Computed values

HISS run on Ta2Si (I4/mcm) finished: volume of the unit cell = 190.2 Å³, number of formula units Z = 4
r2SCAN run on ZnZrMg2 (Pmmm) finished: volume of the unit cell (4 atoms) = 78.60 Å³
r2SCAN+rVV10 run on GaCuI3Br (P1) finished: volume of the conventional unit cell (6 atoms) = 201.9 Å³
PET-OMAD-S+D3(BJ) (machine-learned potential) run on SrO4Br2 (Ccce) finished: unit-cell volume (Z = 4) = 454.5 Å³, volume per atom = 16.23 Å³
SevenNet-l3i5 (machine-learned potential) run on Hg2SnCdTe4 (P4/mmm) finished: unit cell volume = 240.5 Å³, number of formula units Z = 1, volume per atom = 30.06 Å³
LDA run on Ga2PSb (R3m) finished: conventional cell volume (hexagonal axes) = 567.5 Å³, number of formula units Z = 6
r2SCAN run on MgRuRhBi (F-43m) finished: volume of the conventional unit cell = 265.1 Å³, number of atoms in the cell = 16, volume per atom = 16.57 Å³
PET-OMAD-S (machine-learned potential) run on CdHg3MgSe5 (Imm2) finished: unit cell volume = 562.1 Å³, number of formula units Z = 2